crystal, symmetry, system, functional, lattice thermal conductivity within one 100 nm grain (a) [W/(m K)], lattice thermal conductivity within one 100 nm grain (b) [W/(m K)], lattice thermal conductivity within one 100 nm grain (c) [W/(m K)]
Cu2NiMn3O8, R-3m, at 300 K, r2SCAN+U, 3.7, 3.7, 4.0